Calculated properties

formula	space group	method	result
AlInRu2Sc4	Pmmm	PBE	unit cell volume 151.1 Å³; number of atoms in the cell 8
Co7PbB16O32	C2	r²SCAN+U	unit cell volume 929.6 Å³; number of atoms in the cell 112
ordered Ta3.5Nb0.5S	P4/nmm	r²SCAN+rVV10	unit cell volume (20 atoms) 347.4 Å³
Nb8Ba3O11F2	I4/mmm	r2SCAN	unit cell volume 678.2 Å³; number of atoms in the cell 48
RhCsS2	R-3m	r2SCAN	unit cell volume (hexagonal axes) 270.1 Å³; number of formula units Z 3
Fe2ScBC	Cmcm	r2SCAN	unit cell volume (20 atoms) 214.6 Å³
Cu4NiIr5	P3m1	HSEsol	unit cell volume 127.8 Å³; number of formula units Z 1
4H-SiC	P6_3mc	PBE	unit cell volume 83.98 Å³; number of formula units Z 4; volume per atom 10.50 Å³
TlMgLi2	Fm-3m	PBEsol	unit cell volume (16 atoms) 295.4 Å³
Ni4Ti2ZrGe4	Imm2	r2SCAN	unit cell volume (Z = 2) 311.6 Å³
α-Sn	Fd-3m	MACE-MPA-0 (machine-learned potential)	unit cell volume (8 atoms) 286.4 Å³
ZnSnSe2	P-6m2	r²SCAN+rVV10	unit cell volume 243.1 Å³; number of atoms in the cell 8